compound  symmetry  theory  result
BiNbO4  Cmmm  GGA-PBE  volume of the conventional unit cell (12 atoms) 175.6 Å³
BaBi2HfO6  R3  GGA-PBEsol  volume of the unit cell (hexagonal axes) 479.8 Å³; number of atoms in the cell 30
LiNaSe  F4̄3m, No. 216  PET-OMat-S (machine-learned potential)  unit-cell volume 273.4 Å³; number of formula units Z 4
NaCsHI  P4mm, No. 99  GGA-PBE  cell volume (4 atoms) 152.6 Å³
AlRuNaH₆  F4̄3m, No. 216  r²SCAN  cell volume V (36 atoms) 275.4 Å³
YGaSnSi  P4/mmm  GGA-PBEsol  unit cell volume (8 atoms) 163.6 Å³
Pt₄FeMo  C2/m, No. 12  r²SCAN  unit cell volume 177.7 Å³; number of formula units Z 2
Cs2Hg3I8  Cm  r²SCAN  unit cell volume 1254 Å³; number of formula units Z 2
Ge₂Sb₂Se₅  P3̄m1, No. 164  rev-vdW-DF2  cell volume V (18 atoms) 455.1 Å³
LiReO₄ (lithium perrhenate)  I4₁cd, No. 110  r²SCAN  unit cell volume 1317 Å³; number of atoms in the cell 96; volume per atom 13.72 Å³
Ag5Sn  P-62m  PET-OMat-S (machine-learned potential)  unit cell volume (6 atoms) 112.8 Å³
SnPbTeSe  P2₁/m, No. 11  r²SCAN  unit cell volume 247.5 Å³; number of formula units Z 2; volume per atom 30.94 Å³
SiBr₄ (silicon tetrabromide)  I4̄2m, No. 121  HSE06+D3  volume of the unit cell 376.3 Å³; number of atoms in the cell 10
EuMg2H6  P4/mmm  r²SCAN  volume of the unit cell 110.5 Å³; number of atoms in the cell 9; volume per atom 12.28 Å³
InSc₅N₆  P2/m, No. 10  PET-MAD-S 1.6 (machine-learned potential)  cell volume (12 atoms) 138.1 Å³; volume per atom 11.51 Å³
W3CoNiAl3  P-62c  EAM (force field)  volume of the unit cell (16 atoms) 255.0 Å³